DFT results

With DFT (r2SCAN), we obtain for Gd15Ti9O40 (Pm, monoclinic) (remark: the magnetic order is undecided) a total spin moment per formula unit of 6.00 μB.
With DFT (r2SCAN), we obtain for CaRuSi (P4/nmm, tetragonal) a net magnetic moment of 0.00 μB/formula unit.
With DFT (r2SCAN), we obtain for LaMg3N3 (R-3m, rhombohedral) a net moment per formula unit of 0.00 μB.
Calculations on Fe3Cu3C2 (R32, rhombohedral) with DFT (r2SCAN) (remark: another spin order may be lower) yield a total magnetization of 5.18 μB per formula unit.
With rMS-RPBEl, we obtain for Li2US3 (C2/m, monoclinic) a total magnetic moment per formula unit of 2.00 μB.
With DFT (r2SCAN), we obtain for Ti4PtIn (C2/m, monoclinic) a total spin moment of 0.00 μB/formula unit.
Calculations on Yb3LuCo8 (P-4m2, tetragonal) with hybrid DFT (HSE06) (remark: another spin order may be lower) yield a total magnetic moment per formula unit of 10.73 μB.
With DFT (r2SCAN), we obtain for Nb2BeB2 (P4/mbm, tetragonal) a total magnetic moment of 0.00 μB per formula unit.
With r2SCAN+rVV10, we obtain for Zn2PI (R-3m) a net moment of 0.00 μB/formula unit.
With DFT (r2SCAN), we obtain for Sr2MnReO6 (I4/mmm, tetragonal) a magnetic moment per formula unit of 2.22 μB.
Calculations on Co2CrN3 (Imm2, orthorhombic) with DFT (r2SCAN) yield a total spin moment per formula unit of 0.00 μB.
Calculations on 1T-chromium diselenide with r2SCAN+rVV10 yield a magnetic moment of 2.3 μB per formula unit.
Calculations on FeB (Cmcm) with DFT (PBE) yield a total magnetic moment of 1.36 μB per formula unit.
Calculations on HfGe7O16 (P2) with hybrid DFT (HSE06) yield a magnetic moment per formula unit of 0.00 μB.
With DFT (r2SCAN), we obtain for BaSi2O2N2 (Pbcn, orthorhombic) a magnetic moment of 0.00 μB/formula unit.
Calculations on LaMn2Ag3 (P6/mmm, hexagonal) with WC (remark: another spin order may be lower) yield a net moment of 7.15 μB/formula unit.